crystal & space group & case & method & remark & result \\
\hline
tetragonal lutetium disilicate & P4$_3$2$_1$2, #96 & CB electrons & r²SCAN+SOC & - & maximum PF/τ at 300 K 2.8 ×10¹⁰ W/(m K² s); maximum PF/τ at 600 K 6.9 ×10¹⁰ W/(m K² s); maximum PF/τ at 900 K 11 ×10¹⁰ W/(m K² s) \\
orthorhombic PrRhC$_2$ & Amm2, #38 & CB electrons & r²SCAN+SOC & The undoped crystal's own electrons and holes change the coefficient by 10 μV/K or more up to 10²¹ per cm³ at 300 K, up to 10²¹ at 600 K and up to 10²¹ at 900 K, and the second set's often at heavier doping and lower temperature too. Those values hang on the overlap, and on giving electrons and holes the same relaxation time. r2SCAN can close a real gap & maximum PF/τ at 300 K 0.66 ×10¹⁰ W/(m K² s); maximum PF/τ at 600 K 3.1 ×10¹⁰ W/(m K² s); maximum PF/τ at 900 K 6.4 ×10¹⁰ W/(m K² s) \\
orthorhombic tetraindium tritelluride & Pnnm, #58 & CB electrons & HSE06+SOC & - & peak relaxation-time-normalized power factor at 300 K with S at least 100 μV K⁻¹ in absolute value 1.9 ×10¹⁰ W/(m K² s) \\
rhombohedral MgGa$_2$SnO$_6$ & R3, #146 & hole-type charge carriers & r²SCAN+SOC & - & maximum PF/τ at 300 K 25 ×10¹⁰ W/(m K² s); maximum PF/τ at 600 K 40 ×10¹⁰ W/(m K² s); maximum PF/τ at 900 K 42 ×10¹⁰ W/(m K² s) \\